Simulation summary

We ran the study of adsorption in HSE06 (starting from r2SCAN's structures) on the (001) surface of Hf2GaSb3 (space group P-4m2, no. 115) (slab: large) and found that its adsorption energy E_ads of H at the HSE06 level is -0.03 eV.
We ran the study of adsorption in HSE06 (starting from r2SCAN's structures) on the (111) surface of Zr4Zn2S (space group Fd-3m, no. 227) and found that its adsorption energy E_ads of H at the HSE06 level is -1.28 eV, its adsorption energy E_ads of N at the HSE06 level is -2.76 eV and its E_ads(H) − E_ads(N) (HSE06) is 1.49 eV.